Computed values

Calculations on cubic PuCa6O8 [Fm-3m] with r2SCAN meta-GGA yield a minimum plutonium–oxygen bond distance d_min of 2.21 Å and a minimum calcium–oxygen bond distance d_min of 2.41 Å.